Calculated properties

compound & space group & system & theory & remark & emission width at 300 K (hole capture at charge 0) [eV] \\
\hline
wolframite-type ScNbO4 & P2/c & Zr on Sc's site & HSE06 & further charges may be stable & 0.68 \\